DFT results

Calculations on Sn5Li13 (P-3m1, No. 164) with DFT-r2SCAN yield a magnetic moment of 0.00 μB per formula unit.
With r2SCAN+U, we obtain for NbNiCl6 (P312, No. 149) (remark: the magnetic order is undecided) a net magnetic moment per formula unit of 0.00 μB.
Calculations on Cs4O (I-43m, No. 217) with DFT-r2SCAN yield a net magnetic moment of 0.00 μB per formula unit.
Calculations on CrTe8Se7O32 (P1, No. 1) with DFT-r2SCAN (remark: the magnetic order is undecided) yield a net magnetic moment of 2.00 μB/formula unit.
Calculations on Mn2OSe (P4/mmm, No. 123) with r2SCAN+rVV10 yield a total spin moment of 0.00 μB per formula unit.
Calculations on Heusler InZrCu2 with r2SCAN+rVV10 yield a total magnetic moment of 0.00 μB per formula unit.
Calculations on Mn3YBa2O7 (Pmmm, No. 47) with r2SCAN+U yield a total magnetic moment of 0.00 μB/formula unit.
Calculations on BaTaO3 (P63/mmc) with DFT-r2SCAN yield a magnetic moment of 0.00 μB/formula unit.
With DFT-PBEsol, we obtain for Sc2TiMnAu8 (I4/mmm) (remark: another spin order may be lower) a magnetic moment per formula unit of 4.26 μB.
Calculations on CuCaSF (P4/nmm, No. 129) with DFT-r2SCAN yield a total magnetic moment of 0.00 μB/formula unit.
Calculations on PdV6Ge (Pm-3, No. 200) with DFT-r2SCAN yield a net moment per formula unit of 0.00 μB.
With r2SCAN+rVV10, we obtain for Te2S3 (I4/mmm) a magnetic moment of 0.00 μB/formula unit.